Computed values

BiCa4SbS in I4mm, tetragonal, recoil-free γ-ray resonance absorption by antimony-121 by r²SCAN+rVV10 → Sb Mössbauer isomer shift with respect to InSb 1.39 mm/s, Sb quadrupole coupling constant 5.05 mm/s, Sb-site Vzz -11.5 ×10²¹ V/m², asymmetry parameter η of the Sb EFG tensor 0.00
V5Sb in Cmmm, orthorhombic, recoil-free γ-ray resonance absorption by antimony-121 by r2SCAN → Sb Mössbauer isomer shift with respect to InSb 3.00 mm/s, Sb quadrupole coupling constant 1.83 mm/s, Sb-site Vzz -4.17 ×10²¹ V/m², asymmetry parameter η of the Sb EFG tensor 0.53
RhBaSb in P2_1/c, monoclinic, recoil-free γ-ray resonance absorption by antimony-121 by r²SCAN+rVV10 → Sb Mössbauer isomer shift with respect to InSb 1.24 mm/s, Sb quadrupole coupling constant -6.78 mm/s, Sb-site Vzz 15.5 ×10²¹ V/m², asymmetry parameter η of the Sb EFG tensor 0.94
BaAu2BiSb in P4/nmm, 121Sb Mössbauer spectrum by r²SCAN+rVV10 → Sb Mössbauer isomer shift with respect to InSb 0.52 mm/s, Sb quadrupole coupling constant -1.04 mm/s, Sb-site Vzz 2.37 ×10²¹ V/m², asymmetry parameter η of the Sb EFG tensor 0.00
Ni3Sb2Te2 in C2/m, monoclinic, recoil-free γ-ray resonance absorption by antimony-121 by r2SCAN → Sb Mössbauer isomer shift with respect to InSb -0.73 mm/s, Sb quadrupole coupling constant -5.63 mm/s, Sb-site Vzz 12.8 ×10²¹ V/m², asymmetry parameter η of the Sb EFG tensor 0.15
Pd4MnSb in C2/m, monoclinic, recoil-free γ-ray resonance absorption by antimony-121 by r2SCAN → Sb Mössbauer isomer shift with respect to InSb 1.97 mm/s, Sb quadrupole coupling constant -1.64 mm/s, Sb-site Vzz 3.73 ×10²¹ V/m², asymmetry parameter η of the Sb EFG tensor 0.39
Na3Mg2SbO6 in C2/m, 121Sb Mössbauer spectrum by r2SCAN → Sb Mössbauer isomer shift with respect to InSb 7.78 mm/s, Sb quadrupole coupling constant -1.30 mm/s, Sb-site Vzz 2.96 ×10²¹ V/m², asymmetry parameter η of the Sb EFG tensor 0.35
Pd9PtSb2 in P4/mmm, 121Sb Mössbauer spectrum by r2SCAN → Sb Mössbauer isomer shift with respect to InSb 0.94 mm/s, Sb quadrupole coupling constant 1.48 mm/s, Sb-site Vzz -3.37 ×10²¹ V/m², asymmetry parameter η of the Sb EFG tensor 0.00
CrGeSbO6 in P4_2nm, tetragonal, recoil-free γ-ray resonance absorption by antimony-121 by r2SCAN → Sb Mössbauer isomer shift with respect to InSb 8.15 mm/s, Sb quadrupole coupling constant 2.23 mm/s, Sb-site Vzz -5.10 ×10²¹ V/m², asymmetry parameter η of the Sb EFG tensor 0.11
tolovkite (IrSbS) in P213, 121Sb Mössbauer spectrum by r2SCAN → Sb Mössbauer isomer shift with respect to InSb 0.38 mm/s, Sb quadrupole coupling constant -18.68 mm/s, Sb-site Vzz 42.6 ×10²¹ V/m², asymmetry parameter η of the Sb EFG tensor 0.00
SbSAt in Pnma, 121Sb Mössbauer spectrum by r²SCAN+rVV10 → Sb Mössbauer isomer shift with respect to InSb -6.13 mm/s, Sb quadrupole coupling constant 7.96 mm/s, Sb-site Vzz -18.2 ×10²¹ V/m², asymmetry parameter η of the Sb EFG tensor 0.03
FeZr2Sb in P2_1/m, monoclinic, recoil-free γ-ray resonance absorption by antimony-121 by r2SCAN → Sb Mössbauer isomer shift with respect to InSb 2.11 mm/s, Sb quadrupole coupling constant -1.06 mm/s, Sb-site Vzz 2.42 ×10²¹ V/m², asymmetry parameter η of the Sb EFG tensor 0.83